r2SCAN gives rhombohedral In6AlAs6Sb (R3m) a heat of formation of -0.36 eV per atom.

HSE06 predicts that the point defect N(O) in glassy Al25Si12.5O62.5 (mean over sites) (remark: this method missed its lab check; a learned potential made the glass; HSE06 spreads holes too much in silica; only 1 of 6 sites gave a value) has a vertical defect level above Ev, charge state 0 to +1 of -0.55 eV and a 0 → +1 charge transition level below the conduction band bottom, atoms fixed in the relaxed structure of charge state 0 of 6.29 eV.

r2SCAN+U predicts that Ba2CaCr2O6 (I4/mmm) (at 300 K) has a frequency ω at which the normalized cumulative κL of 100 nm grains reaches 50% of 86 cm⁻¹ and a frequency ω at which the normalized cumulative κL of 100 nm grains reaches 90% of 316 cm⁻¹.

r2SCAN predicts that tetragonal Ba3PbCl4F4 (P4mm) has an electron band mass of 0.92 m0.

HSE06 gives the (010) monoclinic Mg2HgTe3 surface (Cc) (MgHgTe2 termination above Mg2Te2, from the bulk band edges) a surface electron affinity (EA) of 4.01 eV.

r2SCAN+rVV10 gives the (100) surface of Cs2TeS4 (C2/m) a surface formation energy of 0.28 J m-2.

PET-OMat-S (machine-learned potential) gives rhombohedral Ni2Cu5 (R-3m) a bulk modulus of 158 GPa.

PBEsol predicts that CsRbCa2Bi2 (P4mm) has a GH of 8.95 GPa, an E_VRH of 22.89 GPa, a C11 of 35.14 GPa, a C12 of 5.45 GPa and a C13 of 11.88 GPa.

r2SCAN+rVV10 with HSE06 band edges gives the cubic BaF2(110)/rhombohedral KHoS2(10-14) interface (remark: 4f levels left out) a valence band lineup (BaF2 measured from KHoS2) of -4.88 eV and a conduction band lineup (BaF2 measured from KHoS2) of 0.778 eV.

r2SCAN+rVV10 predicts that Na3PuSb2Te6 (C2/m) has a Pu spin moment magnitude (with SOC) of 4.79 Bohr magnetons and a net spin magnetic moment including spin–orbit interaction of 4.87 μB per formula unit.

r2SCAN gives SrPd3P (Cm) a plasma frequency ωp of 2.99 eV, a square root of the mean-square Fermi velocity of 4.79 ×10⁵ m/s, a ρ0λ product of 28.3 ×10⁻¹⁶ Ω m², a minimum plasma energy ħω_p of 2.57 eV, a largest principal plasma frequency of 3.22 eV and a resistivity–mean free path product along the best axis of 23.6 ×10⁻¹⁶ Ω m².

r2SCAN+rVV10 predicts that monoclinic Bi4MnTe7 (C2/m) has a Weiss temperature of -88 K.

HSE06 predicts that Cr4InTe8 (F-43m) (spins up-up-down-down) has a calculated band-gap energy of 0.00 eV.

HSE06 predicts that monoclinic CaMg5Se6 (C2/m) has a calculated band-gap energy of 3.03 eV.

r2SCAN gives tetragonal Sr2Pt3GaAl4 (P-4m2) a Ga quadrupolar coupling magnitude of 29.0 MHz and a highest pure quadrupole resonance frequency of gallium of 14.5 MHz.

r2SCAN gives tetragonal ZrTi2Ni4Sb4 (I-42m) a hull distance of 11 meV per atom, an E_coh per atom of 4.64 eV per atom, a ρ_calc of 7.26 g/cm^3 and a spin-orbit-corrected formation energy per atom of -0.650 eV per atom.

r2SCAN+U predicts that KTlPuCl6 (Cc) has a number of electrons in occupied 5f states per Pu atom of 4.8, an occupied Pu 5f band centre relative to the VBM of -1.53 eV, a number of electrons in occupied 3p states per Cl atom of 5.4 and an occupied Cl 3p band centre relative to the VBM of -1.46 eV.

r2SCAN gives NbFe2Ru (F-43m) a d(log moment)/d(log volume) of 1.00 and a bulk modulus of 208 GPa.

r2SCAN+U gives LiNbO3-type FeScO3 (R3c) (at 600 K) an a-axis lattice thermal conductivity of a single 100 nm grain of 4.6 W m-1 K-1, a lattice contribution to the thermal conductivity along b within one grain of size 100 nm of 4.6 W m-1 K-1 and an intragranular κ_lat along the c axis (grain size 100 nm) of 4.4 W m-1 K-1.

TPSSh predicts that orthorhombic AlB3N4 (Amm2) has a calculated smallest valence-to-conduction band gap at the same k-point of 6.476 eV.

r2SCAN gives hexagonal IrSn (P6/mmm) a lightness in the CIE L*a*b* color space of 80, a CIE a* of -1, a CIELAB b* (+ yellow, − blue) of 10 and a C* (CIELAB color) of 10.

r2SCAN+rVV10 with HSE06 band edges predicts that Sn on Bi's site in Bi2Se2S (R3m) (site 3a at 0 0 0.2) (remark: further charges may be stable) has a ZPL energy for hole capture by the -1 charge state of 0.68 eV, a relaxation energy for hole capture in charge state -1 of 0.32 eV, an average phonon energy for hole capture in charge state -1 of 20 meV, a Huang–Rhys factor (lower bound) for hole capture in the -1 charge state of 16.2, a classical barrier for nonradiative hole capture in charge state -1 of 0.10 eV and a PL peak position for radiative hole capture by the -1 charge state of 0.36 eV.

r2SCAN gives trigonal Y2MgRh3 (P-3m1) an avg. Bader charge (Y) of 1.60 e, an avg. Bader charge (Mg) of 1.55 e and an avg. Bader charge (Rh) of -1.59 e.

r2SCAN gives monoclinic RhBiP (P2_1/c) a number of electrons in occupied 4d states per Rh atom of 8.3, an occupied Rh 4d band center relative to the Fermi level of -3.37 eV, a number of electrons in occupied 6s states per Bi atom of 1.8, an occupied Bi 6s band center relative to the Fermi level of -11.13 eV, a number of electrons in occupied 6p states per Bi atom of 3.0 and an occupied Bi 6p band center relative to the Fermi level of -3.25 eV.